First-principles data

* NbAgCo3Ni in R3m, -0.75% biaxial strain in the (0001) plane: CHGNet 0.3.0 (machine-learned potential) strain energy Es 1.186 meV per atom, average in-plane stress (tensile positive) -2.069 GPa
* YScS2 in R-3m: r2SCAN meta-GGA B0 102 GPa